With r²SCAN+rVV10 with HSE06 band edges, we obtain for Lu₂O₃(110) deposited on Sc₂O₃(110) a valence band step from the substrate to the film of 0.00 eV and a conduction band step from the substrate to the film of 0.03 eV.
With r²SCAN+U, we obtain for the lithium iron oxide Li₂FeO₃ (space group C2) a density-of-states mass of conduction electrons of 12 m₀, a Nc at 300 K of 9.9e+20 cm⁻³, an E(next same-spin CB) − E(lowest CB) of 0.02 eV, an effective mass of a hole (m*h) of 7.5 m₀, a valence-band density-of-states effective mass of 14 m₀ and a NV (300 K) of 1.3e+21 cm⁻³.
Calculations on CaZrZn intermetallic (space group I4/mmm) with r2SCAN yield a density of states at the Fermi energy of 0.75 per eV per atom.
Calculations on NbTe2 (space group R3m) with r²SCAN+rVV10 yield a principal EFG component Vzz at the Nb site of -7.64 ×10²¹ V/m², a quadrupole asymmetry parameter for niobium of 0.00, a magnitude of the Nb quadrupole coupling constant of 59.1 MHz and a Nb NQR frequency ν_NQR (highest line) of 9.85 MHz.
With r2SCAN, we obtain for Y₆TeO₁₂ (space group R3̄) an average phonon frequency of the Y atoms of 195 cm⁻¹, an average phonon frequency of the Te atoms of 257 cm⁻¹ and an average phonon frequency of the O atoms of 427 cm⁻¹.
Calculations on a neutral missing tellurium atom in mercury cadmium telluride Hg₃CdTe₄ (space group P4̄3m) (tellurium chemical potential at its upper limit) with r²SCAN+rVV10 (remark: ends as Hg on Te's site beside a vacancy of Hg) yield an unrelaxed E_form of 3.23 eV.
With MACE-MPA-0 (machine-learned potential), we obtain for a neutral missing aluminum atom (site 3 of 3) in gallium aluminum oxide GaAlO₃ (space group Cm) (30-atom supercell, elemental reference states) an E_f of 11.41 eV.
Calculations on Y3RhPt2ZnSn2 (space group Amm2) with r2SCAN yield a reflectance (λ = 450 nm) of 48 %, a reflectance (λ = 550 nm) of 47 %, a reflectance (λ = 633 nm) of 46 % and a reflectance (λ = 650 nm) of 45 %.
With HSE06, we obtain for KNa₂Bi intermetallic (space group Fm3̄m) a calculated energy band gap of 0.54 eV.
Calculations on Mn₃FePd₄ intermetallic (space group Cmmm) with r2SCAN yield an average volume per atom of 14.5 Å3/atom.
Calculations on GaSCl (space group Amm2) (+1.5% biaxial strain parallel to (001), zero out-of-plane strain) with HSE06+D3 yield a me* of 0.34 m₀.
Calculations on MgMnHfS4 (space group Imma) with r2SCAN yield a cohesive energy including spin-orbit coupling of 4.77 eV per atom.
Calculations on La₅ScMg₄ intermetallic (space group P4/mmm) with r2SCAN yield a 5d-projected local density of states at the Fermi level per eV per lanthanum atom of 1.29, a 4f-projected local density of states at the Fermi level per eV per lanthanum atom of 0.12 and a 3d-projected local density of states at the Fermi level per eV per scandium atom of 1.25.
Calculations on Cs3Ca2PuO6 (space group C2/m) with r²SCAN+U yield an energy above the ground-state hull of 22 meV per atom and a calculated density of 6.08 g cm⁻³.
With r²SCAN with HSE06 band edges, we obtain for magnesium on the copper site in delafossite CuRhO₂ (growth conditions most conducive to defect formation) (remark: further charges may be stable) a formation energy in the +1 charge state with the Fermi level at the valence band maximum of 1.21 eV and a formation energy in the 0 charge state with the Fermi level at the valence band maximum of 3.40 eV.
With r²SCAN+rVV10, we obtain for the strontium uranium phosphide Sr₂UP₃ (space group C2/m) a U 6d electron count per atom (filled states) of 2.8, a U 5f electron count per atom (filled states) of 2.7, a band center ε_5f − E_VBM of occupied U states of -0.39 eV, a P 3p electron count per atom (filled states) of 4.2 and a band center ε_3p − E_VBM of occupied P states of -1.20 eV.
Calculations on GaAl₂BAs₄ (space group Imm2) with r2SCAN yield an average volume per atom of 20.8 Å3/atom.
With LDA, we obtain for Pb₄SiGe₃ (space group Pmm2) (remark: doubtful: it includes the strain energy of another functional's geometry) a formation energy of 0.27 eV per atom.
Calculations on Al(110) on a SiGe(110) substrate with r²SCAN+rVV10 (remark: this method failed a lab check: work of separation) yield an ideal work of separation (W_sep) of 1.81 J m⁻².
Calculations on CaCrSi₂O₆ (space group Pbca) with HSE06 yield a calculated direct band gap of 3.99 eV.
With HSE06, we obtain for Co₄B₆O₁₃(110) (space group I4̄3m) (top layer half a layer of B, then 2 O, from the bulk band edges) a surface EA of 3.06 eV.
With vdW-DF2, we obtain for NiAuAl₂ intermetallic (space group R3m) (remark: without LO-TO splitting) an ω_max(Γ) of 311 cm⁻¹.
Calculations on magnesium on the lanthanum site in lanthanum zirconium oxide La₂Zr₂O₇ (space group C2/m) (growth conditions most conducive to defect formation) with r²SCAN with HSE06 band edges yield a defect formation energy with EF halfway between the VBM and CBM of 1.34 eV.
Calculations on Ti3MoAl2 (space group P4/mmm) (at 8 GPa) with r2SCAN yield a cell parameter a of 3.174 Å, a unit-cell parameter c of 9.076 Å, a calculated density of 5.332 g cm⁻³, a mean nearest-neighbor separation of 2.694 Å, a shortest Mo–neighbor distance in the first coordination shell of 2.662 Å and a maximum first-shell bond length around molybdenum of 3.174 Å.